First-principles data

Within r²SCAN with HSE06 band edges, an O_P center in beta-zinc diphosphide in P21/c, #14 (site 4e at 0.08 0.74 0.89, in the growth that favours it most) is found to have an E_form (EF at midgap) of 2.13 eV.
A F_i center in La(CN2)F in Cmcm, #63 (in equilibrium with the phases into which the crystal would decompose) was studied in r²SCAN with HSE06 band edges, where its E_form (EF at midgap) equals 3.62 eV.
An O_i center in calcium orthostannate (Ca2SnO4) in Imma, #74 (in the growth that favours it most) was studied in r²SCAN with HSE06 band edges (remark: further charges may be stable), where its E_form (EF at midgap) equals 1.40 eV.
A Si_Ge center in alpha-cristobalite germania (in the growth that favours it most) was studied in r²SCAN with HSE06 band edges, where its E_form (EF at midgap) equals 0.01 eV.
Interstitial Mg in Mg2TeS in P3m1 (in the growth that favours it most) was studied in r²SCAN+rVV10 with HSE06 band edges (remark: further charges may be stable), where its E_form (EF at midgap) equals 0.72 eV.
Within r²SCAN with HSE06 band edges, a Vac_Zn center in Zn4O(AsO4)2 in P21/c, #14 (site 4e at 0.29 0.74 0.96, in the growth that favours it most) is found to have an E_form (EF at midgap) of 2.88 eV.
A S_O center in orthorhombic-I zirconium dioxide (site 8c at 0.13 0.71 0.37, in the growth that favours it most) was studied in r²SCAN with HSE06 band edges (remark: further charges may be stable), where its E_form (EF at midgap) equals 2.10 eV.
Vanadium substituting for Ag in RbAg3S2 in C2/m, #12 (site 4i at 0.4 0 0.35, in the growth that favours it most) was studied in r²SCAN with HSE06 band edges (remark: further charges may be stable), where its E_form (EF at midgap) equals 1.68 eV.
Within r²SCAN+rVV10 with HSE06 band edges, a Zr_Y center in SrY2S4 in Cmcm, #63 (in the growth that favours it most) (remark: further charges may be stable) is found to have an E_form (EF at midgap) of -0.60 eV.
A N_O center in TiGeO4 in Cmmm, #65 (site 4h at 0.2 0 0.5, in the growth that favours it most) was studied in r²SCAN with HSE06 band edges, where its E_form (EF at midgap) equals 3.05 eV.
A Vac_Zr center in ordered Zr0.5Ti0.5O2 in P2/c, #13 (in the growth that favours it most) was studied in r²SCAN with HSE06 band edges, where its E_form (EF at midgap) equals 3.76 eV.
Within r²SCAN+rVV10 with HSE06 band edges, Pb on Tl's site in TlDySe2 in R-3m (in the growth that favours it most) (remark: further charges may be stable) is found to have an E_form (EF at midgap) of 0.73 eV.